Mg3ZnGe2O8 (space group P-3m1) was studied in PET-OMat-S+D3(BJ) (machine-learned potential), where its volume of the unit cell equals 155.8 Å³ and its number of formula units Z equals 1.
Li20Si3P3S23Cl (space group Pm) was studied in r2SCAN, where its volume of the unit cell (Z = 1) equals 975.0 Å³ and its volume per atom equals 19.50 Å³.
Within r2SCAN, NaMg2CdIn2 (space group P4/mmm) is found to have a volume of the unit cell of 139.1 Å³ and a number of atoms in the cell of 6.
Within r2SCAN, CoRuP2 (space group P2_1/m) is found to have a volume of the unit cell (8 atoms) of 100.2 Å³.
LaTiGe3 (space group P6_3/mmc) was studied in r2SCAN, where its volume of the unit cell (10 atoms) equals 204.3 Å³.
Within MEAM (force field), V2Ni3 (space group Cmcm) (remark: doubtful: it relaxed to a cell whose proportions differ from the given one's by over 8%) is found to have a volume of the unit cell of 249.1 Å³ and a number of atoms in the cell of 20.
SrCuScTe3 (space group Cmcm) was studied in HSE06+D3, where its volume of the unit cell equals 622.3 Å³, its number of formula units Z equals 4 and its volume per atom equals 25.93 Å³.
Ca2MnRe3O16 (space group Cm) was studied in PET-OMAD-S+D3(BJ) (machine-learned potential), where its volume of the unit cell (Z = 2) equals 659.0 Å³ and its volume per atom equals 14.98 Å³.
LiCaP (space group P-62m) was studied in PBEsol, where its volume of the unit cell equals 169.5 Å³ and its number of formula units Z equals 3.
Within PET-OMat-S (machine-learned potential), TiRu2IrO8 (space group Cmm2) is found to have a volume of the unit cell (24 atoms) of 259.0 Å³.
CsKRb2Li4Te4 (space group I4mm) was studied in r2SCAN, where its volume of the unit cell equals 788.4 Å³ and its number of atoms in the cell equals 24.
Within PET-MAD-S 1.6 (machine-learned potential), Nb8Ni2SnSi (space group P422) is found to have a volume of the unit cell of 202.9 Å³ and a number of formula units Z of 1.
Within r2SCAN+rVV10, Tl2TcI2Cl4 (space group C2/m) is found to have a volume of the unit cell (Z = 2) of 536.0 Å³ and a volume per atom of 29.78 Å³.
Within r2SCAN, NbMn8Fe3 (space group P3m1) (remark: doubtful: it relaxed to a cell whose proportions differ from the given one's by over 8%) is found to have a volume of the unit cell of 165.0 Å³ and a number of formula units Z of 1.
Within PBE, Hf2Ta5C7 (space group I4/mmm) is found to have a volume of the unit cell (Z = 2) of 323.5 Å³ and a volume per atom of 11.55 Å³.
Within r2SCAN+U, Na2FeCl2F4 (space group C2/m) is found to have a volume of the unit cell of 290.9 Å³ and a number of formula units Z of 2.
La2RuIrGe4 (space group Amm2) was studied in r2SCAN, where its volume of the unit cell equals 333.6 Å³ and its number of formula units Z equals 2.
ZnCd3SeTe3 (space group Pmm2) was studied in PET-MAD-S 1.6 (machine-learned potential), where its volume of the unit cell equals 254.3 Å³, its number of formula units Z equals 1 and its volume per atom equals 31.79 Å³.
SbAs (space group C2/m) was studied in r2SCAN+rVV10, where its volume of the unit cell equals 218.7 Å³ and its number of formula units Z equals 4.
Within r2SCAN, Ni3Sn4 (space group P-3m1) is found to have a volume of the unit cell (7 atoms) of 132.4 Å³.
Within r2SCAN+rVV10, LaIr2AsSi (space group I4mm) is found to have a volume of the unit cell of 179.0 Å³ and a number of formula units Z of 2.
Within HSE06+D3, BiSbTe3 (space group R3m) is found to have a volume of the unit cell (hexagonal axes, Z = 3) of 470.9 Å³.
Ca5Cd (space group C2/m) was studied in HSEsol (remark: doubtful: it relaxed to a cell whose proportions differ from the given one's by over 8%), where its volume of the unit cell (12 atoms) equals 453.5 Å³.
Within r2SCAN+rVV10, Cu3SbS4 (space group Pmn2_1) is found to have a volume of the unit cell of 305.4 Å³ and a number of formula units Z of 2.